Calculated properties

We ran r2SCAN on ordered NiIn0.5Ga0.5 (Pmm2) and found that its ΔEf is -0.30 eV per atom. We ran PET-OMat-S (machine-learned potential) on Mo5Pt (Cmmm) and found that its bulk modulus B0 is 248 GPa. We ran HSE06 on C6H6N4 (P21/c) and found that its calculated minimum direct band gap is 4.63 eV and its calculated fundamental gap including spin–orbit effects is 4.61 eV. We ran r2SCAN on Co2Ni2Rh (C2/m) and found that its EFG Vzz (Co) is -1.86 ×10²¹ V/m², its ηQ(Co) is 0.40, its magnitude of the Co quadrupole coupling constant is 18.9 MHz, its position of the highest-frequency peak in the cobalt NQR spectrum is 3.97 MHz, its EFG Vzz (Ni) is 0.82 ×10²¹ V/m² and its ηQ(Ni) is 0.33. When Zn at the B position in NaBTiO4 (I-4) (substitution level 1/5) is calculated with PET-OMat-S (machine-learned potential), the ΔE_sub is 3.96 eV. When Hf2ZnIn (P4/mmm) is calculated with r2SCAN, the real part of the dielectric constant at a wavelength of 633 nm is 0.16 and the ε2 at 633 nm is 16. We ran r2SCAN on chalcopyrite zinc germanium nitride and found that its calculated E_gap is 2.04 eV. When ZnGeN2 (Pna21) is measured, the band gap is 3.3 eV (approximate value). When YAl3O6 (C2/c) is calculated with HSE06, the calculated E_gap is 6.25 eV.